DFT results

| Crystal | Symmetry | Theory | Remark | Result |
|---|---|---|---|---|
| Sr4Ce4O11(O2) | Pm | DFT-r2SCAN | - | conventional cell volume (21 atoms) 328.2 Å³; volume per atom 15.63 Å³ |
| clathrate-I Au3Ba4Ge20 | - | r2SCAN+rVV10 | - | conventional cell volume (54 atoms) 1256 Å³ |
| W2NbTaO8 | Cmm2 | PET-OMat-S (machine-learned potential) | doubtful: it relaxed to a cell whose proportions differ from the given one's by over 8% | conventional cell volume 302.5 Å³; number of formula units Z 2 |
| W3VTi2N6 | Imm2 | DFT-PBE | - | conventional cell volume 234.6 Å³; number of atoms in the cell 24; volume per atom 9.775 Å³ |
| BaLi2Te2 | P-3m1 | DFT (LDA) | - | conventional cell volume (5 atoms) 145.7 Å³ |
| Mg3BeTe4 | Cm | r2SCAN-L | - | conventional cell volume (Z = 2) 485.7 Å³; volume per atom 30.35 Å³ |
| Na2SeO | P31m | DFT-PBEsol | - | conventional cell volume (12 atoms) 230.3 Å³ |
| Co2TaMg | P4/mmm | DFT-PBEsol | - | conventional cell volume (Z = 1) 55.39 Å³; volume per atom 13.85 Å³ |
| SnGa2GeS6 | Fdd2 | PBE+D3 | D3 may have made this false; it relaxed far from the starting structure | conventional cell volume 3771 Å³; number of formula units Z 16 |
| SnSiO4 | F-43m | DFT-PBEsol | - | conventional cell volume 537.5 Å³; number of formula units Z 4 |
| Y6SiC2I6 | C2/m | r2SCAN+D3(BJ) | - | conventional cell volume 862.0 Å³; number of atoms in the cell 30 |
| ordered ScIn0.5Ga0.5O3 | R3 | SevenNet-l3i5 (machine-learned potential) | - | conventional cell volume (hexagonal axes) 352.9 Å³; number of atoms in the cell 30; volume per atom 11.76 Å³ |